Calculated properties

Compound; Symmetry; Functional; Result
monoclinic In3Ta2Y4C3; C2/c; DFT (r2SCAN); "states at the Fermi level per eV per atom of its element (Y 4d) 0.45; states at the Fermi level per eV per atom of its element (Ta 5d) 0.57; states at the Fermi level per eV per atom of its element (In 5s) 0.040; states at the Fermi level per eV per atom of its element (In 5p) 0.24; states at the Fermi level per eV per atom of its element (C 2p) 0.098"
orthorhombic PdRhGe2; Pmc21; DFT (r2SCAN); "states at the Fermi level per eV per atom of its element (Rh 4d) 0.43; states at the Fermi level per eV per atom of its element (Pd 4d) 0.20; states at the Fermi level per eV per atom of its element (Ge 4s) 0.042; states at the Fermi level per eV per atom of its element (Ge 4p) 0.22"